Simulation summary

According to r²SCAN, 15R-carborundum has a volume of the conventional unit cell (hexagonal axes, Z = 15) of 309.7 Å³. At the r²SCAN level, TlSbS2 (thallium antimony disulfide) (space group R3) shows a unit cell volume (hexagonal axes) of 1323 Å³ and a number of formula units Z of 12. At the BLYP level, GdScS3 (space group Pnma) shows a conventional cell volume of 456.8 Å³, a number of formula units Z of 4 and a volume per atom of 22.84 Å³. According to HSE, KBrF2 (space group R-3m) has a volume of the conventional unit cell (hexagonal axes) of 296.3 Å³, a number of atoms in the cell of 12 and a volume per atom of 24.69 Å³. At the PBE+D3 level, AuI (aurous iodide) (space group P42/ncm) shows a cell volume V of 251.2 Å³ and a number of atoms in the cell of 8. At the GGA-PBEsol level, TiCo (space group P-6m2) shows a cell volume (Z = 1) of 26.00 Å³ and a volume per atom of 13.00 Å³. According to GGA-PBEsol, Mg3CdZn2S6 (space group P3m1) has a unit cell volume of 261.2 Å³ and a number of atoms in the cell of 12. At the GGA-PBEsol level, NiAgCu2 (space group I4/mmm) shows a volume of the unit cell of 99.09 Å³ and a number of formula units Z of 2. At the HSE level, Ba4Zn6AlTlSn8 (space group I-42m) shows a volume of the conventional unit cell of 1073 Å³ and a number of atoms in the cell of 40. According to MS-PBEl, MgSiSe3 (space group R-3) has a volume of the unit cell (hexagonal axes, 30 atoms) of 644.4 Å³. At the r²SCAN level, Sr3Al2(SeO3)6 (space group R-3c) shows a conventional cell volume (hexagonal axes) of 2520 Å³ and a number of atoms in the cell of 174. According to LDA, FeSb (iron monoantimonide) (space group P63/mmc) has a volume of the unit cell (Z = 2) of 65.10 Å³ and a volume per atom of 16.27 Å³. According to SG4, BaRh2Sb (space group R-3m) has a unit cell volume (hexagonal axes, 12 atoms) of 286.4 Å³ and a volume per atom of 23.87 Å³. At the r²SCAN level, SrHf2CoP4 (space group P21/m) shows a volume of the unit cell of 598.7 Å³, a number of atoms in the cell of 32 and a volume per atom of 18.71 Å³. At the r²SCAN level, Ni5PbAs (space group P4/mmm) shows a volume of the conventional unit cell (7 atoms) of 92.66 Å³. According to MACE-MPA-0 (machine-learned potential), B2 NiGa has a cell volume V (Z = 1) of 24.84 Å³.